First-principles data

Formula & Space group & Method & Result \\
\hline
TlCuPaSe4 & P21/m & r2SCAN+rVV10 & nearest neighbours (Cu–Se) 2.36 Å; nearest neighbours (Pa–Se) 2.73 Å; nearest neighbours (Tl–Se) 3.21 Å \\
copper vanadium telluride CuVTe₂ & P2₁/m, monoclinic & DFT-HSE06 & theoretical band gap 0.0 eV \\